Simulation summary

- Al4PAs2Sb in I-4, tetragonal: DFT (PBEsol) enthalpy of formation -0.4 eV/atom
- Sc3CoAl3Ga2 in P-62m: DFT-LDA volume per atom 16 Å³/atom
- CaScSn in P4/nmm, tetragonal: r2SCAN meta-GGA Sc 3d orbital occupancy per atom 1.8, band center ε_3d − E_F of occupied Sc states -1.33 eV, Sn 5s orbital occupancy per atom 1.6, band center ε_5s − E_F of occupied Sn states -7.32 eV, Sn 5p orbital occupancy per atom 4.0, band center ε_5p − E_F of occupied Sn states -1.84 eV
- Y3Mg3CuGe2 in P-62m: r2SCAN meta-GGA Y 4d orbital occupancy per atom 2.3, band center ε_4d − E_F of occupied Y states -2.09 eV, Cu 3d orbital occupancy per atom 9.8, band center ε_3d − E_F of occupied Cu states -3.33 eV, Ge 4s orbital occupancy per atom 1.4, band center ε_4s − E_F of occupied Ge states -8.81 eV
- Cr3Ir5 in Amm2, orthorhombic: r2SCAN meta-GGA (remark: metallic, and in good metals electrons carry most of the heat) B/G 1.62, longitudinal acoustic velocity 5.30 km s⁻¹, transverse elastic wave velocity v_t 3.09 km s⁻¹, Debye velocity 3.42 km s⁻¹, Debye temperature 426 K, glass limit of κ_lat 1.1 W/mK
- hcp Lu, (11-20) plane strained biaxially by +2%: HSE06 hybrid DFT lowest zone-center optical phonon frequency (negative if imaginary) 60.37 1/cm
- HfPdCu in P4/nmm, tetragonal: HSE12+SOC calculated bandgap 0.0 eV
- La14Ti12O45 in P-3, trigonal: r2SCANh (remark: without LO-TO splitting) highest optical phonon frequency at Γ 825 1/cm
- Hf4GePN2 in P-6m2, hexagonal: r2SCAN meta-GGA electric field gradient (EFG) V_zz at nitrogen nuclei -0.24 ×10²¹ V/m², quadrupole asymmetry parameter for nitrogen 0.00, magnitude of the N quadrupole coupling constant 0.121 MHz, highest NQR transition frequency for N 0.091 MHz
- CoC4N2H4Cl2 in Cmmm, orthorhombic: r2SCAN+rVV10 hole DOS effective mass 13 mₑ, effective density of states at the valence band edge at 300 K 1.2e+21 per cm³, energy offset ΔE to the next same-spin valence band 0.00 eV
- Hg2Zn6S5Se3 in P3m1, Te substituting for S (site 4 of 5), 1 in 15: DFT (PBEsol) substitution energy E_sub 0.9 eV
- TiTaZn in Cmme, orthorhombic: r2SCAN meta-GGA ⟨q_Bader⟩(Ti) 0.87 e, ⟨q_Bader⟩(Ta) -0.39 e, ⟨q_Bader⟩(Zn) -0.47 e
- ZrSnF6 in P2/c, Sb on Sn's site, in the growth that favours it most: r2SCAN+rVV10 with HSE06 band edges (remark: further charges may be stable) defect formation energy with E_F halfway between the VBM and CBM 0.64 eV
- LaCoBN in P4/nmm, tetragonal: r2SCAN meta-GGA electric field gradient (EFG) V_zz at nitrogen nuclei 0.23 ×10²¹ V/m², quadrupole asymmetry parameter for nitrogen 0.00, magnitude of the N quadrupole coupling constant 0.115 MHz, highest NQR transition frequency for N 0.087 MHz
- Cd2P2O7 in C2/m, on the lattice of Co2P2O7: r2SCAN meta-GGA (remark: without LO-TO splitting) highest optical phonon frequency at Γ 1242 1/cm
- CaPdAl6 in P4/mmm, tetragonal, (001) plane strained biaxially by -2.4%: r2SCAN meta-GGA lowest zone-center optical phonon frequency (negative if imaginary) 108.4 1/cm
- Cu4CdZnO8 in I-4m2, tetragonal: perturbation theory (r2SCAN) electronic dielectric constant supplied to AMSET 7.0
- ZrSi3C4 in R3m: MACE-MPA-0 (machine-learned potential) lowest zone-center optical phonon frequency (negative if imaginary) 31.48 1/cm
- Sr6BiFe(BO3)6 in R-3, rhombohedral: r2SCAN+U energy above the convex hull 0.0 meV atom⁻¹, calculated density 4.73 g cm⁻³, formation energy with SOC -2.862 eV/atom
- SrCaYRuO6 in Pc, at 600 K: r2SCAN meta-GGA cubic anharmonic force as a percentage of the harmonic force at classical thermal displacements 21, percentage contribution of four-phonon processes to the scattering of heat-carrying phonons 18, tunnelling contribution as a percentage of thermal conductivity 40
- Ba2RhOF6 in Cc: r2SCAN shifted to the HSE06 gap photon energy at which the direct absorption coefficient reaches 10 μm⁻¹ 1.83 eV, ideal solar conversion efficiency of a 0.5 micron thick PV cell without phonon-assisted absorption 25.5 %
- Cd2SnSiP4 in I-42m, tetragonal: r2SCAN meta-GGA (remark: doubtful) conduction-band effective mass 0.11 mₑ
- Cs3Ca2InCl9 in P-3m1, trigonal: r2SCAN+rVV10 normalized first moment of the occupied Cl 3p projected density of states about the VBM -4.01 eV
- Ag2HgBr2I2 in P1: evGW@r2SCAN calculated minimum vertical band gap 3.226 eV
- C36H24Cl4N2O8 in P-1: r2SCAN+rVV10 calculated bandgap 2.1 eV
- PuCoC2 in Amm2, orthorhombic: r2SCAN meta-GGA Pu 6d PDOS at E_F (states/eV/Pu atom) 0.13, Pu 5f PDOS at E_F (states/eV/Pu atom) 0.82, Co 3d PDOS at E_F (states/eV/Co atom) 0.22, C 2p PDOS at E_F (states/eV/C atom) 0.040
- AgAsTeO6 in P-31c, trigonal, absolute temperature 600 K: r2SCAN meta-GGA κ_L along a in a single 100 nm grain 2.9 W/mK, lattice thermal conductivity along the b axis within a single 100 nm grain 2.9 W/mK, lattice contribution to the thermal conductivity along c within one grain of size 100 nm 0.57 W/mK
- Ba2VO4 in P2_1/c, monoclinic: r2SCAN+U altermagnetic (AM) stabilisation energy ΔE = min(E_non-AM) − min(E_AM) -1.3 meV per magnetic atom
- Sr2VO(AsO4)2 in Cc, monoclinic: r2SCAN+U energy above the convex hull 0.0 meV atom⁻¹, calculated density 4.74 g cm⁻³
- TiRh2Pd in P4/mmm, tetragonal: r2SCAN meta-GGA elastic constant C11 353 GPa, elastic constant C12 167 GPa, elastic constant C13 182 GPa, elastic constant C33 343 GPa, elastic constant C44 159 GPa, elastic constant C66 154 GPa
- AgGaGeS4 in I-4, tetragonal, Ge(Ga): r2SCAN with HSE06 band edges ZPL (h⁺ capture at q = 0) 2.16 eV, reorganisation energy λ for hole capture by a centre of charge 0 0.65 eV, average phonon energy for hole capture in charge state 0 33 meV, lower bound on the Huang–Rhys factor S for hole capture in charge state 0 19.7, classical barrier for nonradiative hole capture in charge state 0 0.88 eV, free-to-bound emission peak (radiative hole capture, initial q = 0) 1.51 eV
- Zr5Mn4Zn in P4/mmm, tetragonal: r2SCAN meta-GGA Zr 4d PDOS at E_F (states/eV/Zr atom) 0.73, Mn 3d PDOS at E_F (states/eV/Mn atom) 0.37, Zn 3d PDOS at E_F (states/eV/Zn atom) 0.014